Calculated properties

Calculations on rhombohedral Ca2Co3O8 in R-3m with DFT-r2SCAN yield a unit cell volume (hexagonal axes, Z = 3) of 434.5 Å³. Calculations on cubic CoFe2Si in Fm-3m with DFT-PBEsol yield a conventional cell volume (16 atoms) of 167.7 Å³ and a volume per atom of 10.48 Å³.